Computed values

compound	space group	functional	remark	result
Ga2GeTe	I-42d	Boltzmann equation in r2SCAN+rVV10	-	max-to-min anisotropy ratio of the phonon thermal conductivity at 300 K from r²SCAN BTE calculations 1.16; lowest principal lattice thermal conductivity at 300 K from the phonon Boltzmann equation with r2SCAN force constants 9.56 W m⁻¹ K⁻¹; mean phonon Γ/ω (r2SCAN+vdW, 300 K) 0.9 %; direction-averaged lattice contribution to the thermal conductivity at 300 K from Boltzmann transport theory at the r2SCAN level 10.55 W m⁻¹ K⁻¹
AgScV2Te4	R3m	Boltzmann equation in r2SCAN	without scattering by spins	max-to-min anisotropy ratio of the phonon thermal conductivity at 300 K from r²SCAN BTE calculations 1.75; lowest principal lattice thermal conductivity at 300 K from the phonon Boltzmann equation with r2SCAN force constants 0.69 W m⁻¹ K⁻¹; direction-averaged lattice contribution to the thermal conductivity at 300 K from Boltzmann transport theory at the r2SCAN level 1.04 W m⁻¹ K⁻¹
LiMn3Cl8	C2/m	Boltzmann equation in r2SCAN+rVV10	without scattering by electrons or spins	max-to-min anisotropy ratio of the phonon thermal conductivity at 300 K from r²SCAN BTE calculations 2.87; lowest principal lattice thermal conductivity at 300 K from the phonon Boltzmann equation with r2SCAN force constants 0.79 W m⁻¹ K⁻¹; direction-averaged lattice contribution to the thermal conductivity at 300 K from Boltzmann transport theory at the r2SCAN level 1.66 W m⁻¹ K⁻¹
AgCu2PS4	Pmn21	Boltzmann equation in r2SCAN+rVV10	-	max-to-min anisotropy ratio of the phonon thermal conductivity at 300 K from r²SCAN BTE calculations 1.03; lowest principal lattice thermal conductivity at 300 K from the phonon Boltzmann equation with r2SCAN force constants 1.27 W m⁻¹ K⁻¹; mean phonon Γ/ω (r2SCAN+vdW, 300 K) 4.4 %; direction-averaged lattice contribution to the thermal conductivity at 300 K from Boltzmann transport theory at the r2SCAN level 1.29 W m⁻¹ K⁻¹
ZrTiRu2Rh2Al2	P4mm	Boltzmann equation in r2SCAN	without scattering by electrons; metallic, and in good metals electrons carry most of the heat; the lattice part leaves out scattering by electrons, so may be too high	max-to-min anisotropy ratio of the phonon thermal conductivity at 300 K from r²SCAN BTE calculations 1.05; lowest principal lattice thermal conductivity at 300 K from the phonon Boltzmann equation with r2SCAN force constants 16.48 W m⁻¹ K⁻¹; mean phonon thermal conductivity at 300 K calculated with the r2SCAN functional 17.0 W m⁻¹ K⁻¹